formula, space group, functional, result
AlCuNi, No. 47, EAM (force field), conventional cell volume (9 atoms) 142.0 Å³
bismuth oxytelluride (Bi2O2Te), No. 164, r2SCAN meta-GGA, unit cell volume 105.6 Å³; number of atoms in the cell 5
cubic perovskite caesium calcium chloride, -, BEEF-vdW, cell volume (Z = 1) 168.6 Å³; volume per atom 33.71 Å³
wurtzite boron monophosphide, -, DFT (PBEsol), unit-cell volume (4 atoms) 46.19 Å³
Al3La2Si, No. 25, r2SCAN meta-GGA, unit-cell volume (Z = 1) 146.3 Å³
AsMoSi, No. 129, DFT (PBEsol), volume of the unit cell 90.48 Å³; number of atoms in the cell 6; volume per atom 15.08 Å³
TiNb2N3, C2/c, DFT (PBE), cell volume V 249.9 Å³; number of formula units Z 4
Ir2Pt2Rh3, No. 12, HSE06 hybrid DFT, volume of the unit cell (14 atoms) 197.0 Å³
CoSi, Immm, HISS, cell volume (8 atoms) 87.24 Å³; volume per atom 10.91 Å³
AgCuIn2S2Te2, No. 5, r2SCAN+rVV10, unit cell volume 427.7 Å³; number of atoms in the cell 16
Al2CIn, No. 194, AM05, volume of the unit cell (8 atoms) 117.2 Å³; volume per atom 14.64 Å³
Ru3V2Zn, No. 123, OFR2, unit cell volume (Z = 1) 79.49 Å³
NOY4, No. 22, SevenNet-0 (machine-learned potential), unit cell volume 488.2 Å³; number of formula units Z 4; volume per atom 20.34 Å³
Cd2S3Zn, No. 44, DFT-LDA, volume of the conventional unit cell 268.0 Å³; number of atoms in the cell 12
CsI6NbRb, No. 216, vdW-DF3-opt1, volume of the conventional unit cell (36 atoms) 1425 Å³
IrNi3, No. 221, DFT (PBEsol), cell volume (Z = 1) 45.33 Å³